Computed values

Q: What does r2SCAN give for Ge2SiAs4 (space group I-4, No. 82)?
A: The B_0 is 54 GPa.

Q: What does r2SCAN give for Sc4As3Se (space group I4/mmm, No. 139)?
A: The B_0 is 92 GPa.

Task: estimate the SevenNet-l3i5 (machine-learned potential) result for Y6Pd4MgGa (space group I4/mmm).
Answer: B_0 69 GPa

Task: estimate the r2SCAN result for RaAcS2 (space group I41/amd).
Answer: B_0 58 GPa

Q: What does r²SCAN+rVV10 give for Ba2LaInSe5 (barium lanthanum indium selenide) (space group Cmc21, No. 36)?
A: The B_0 is 38 GPa.

Task: estimate the r2SCAN result for Th4N5H (space group P2/m, No. 10).
Answer: B_0 120 GPa

Task: estimate the r2SCAN result for Sr3Ag2Zn2P4 (strontium silver zinc phosphide) (space group P-3m1, No. 164).
Answer: B_0 64 GPa

Q: What does r2SCAN give for the Mg-Ta-Pd compound MgTaPd2 (space group P4/mmm, No. 123)?
A: The B_0 is 147 GPa.